[DFT (LDA)] tetragonal PtPd₂V in P4/mmm, No. 123, under biaxial strain of -2.4% in the (100) plane: magnetization M = 0.3 Bohr magnetons per atom
[HSE06 + spin-orbit coupling] Sr2ZnMoO6 in I4/m, holes: Seebeck coefficient at 300 K and a carrier concentration of 1e+18 cm⁻³ = 723 μV K⁻¹, Seebeck coefficient at 300 K and a carrier concentration of 1e+19 cm⁻³ = 525 μV K⁻¹, Seebeck coefficient at 300 K and a carrier concentration of 1e+20 cm⁻³ = 329 μV K⁻¹, Seebeck coefficient at 300 K and a carrier concentration of 1e+21 cm⁻³ = 149 μV K⁻¹